## LaY4In5 (P4/mmm)
DFT-r2SCAN results
mean atomic volume: 27.3 A^3/atom

## SnCu₆O₈ (Fm3̄m, cubic), point defect Oᵢ⁰, 30-atom cell, from the pure elements
PBEsol+D3(BJ) results
remark: doubtful: it includes the strain energy of another functional's geometry
formation enthalpy: 0.50 eV

## MoWIrNi (Fmmm)
DFT-r2SCAN results
E_f: -0.12 eV atom⁻¹

## Bi2FeGaO6 (Pc)
r2SCAN+U, for one domain at 0 K results
magnitude of d33 along [001]: 57.7 pC/N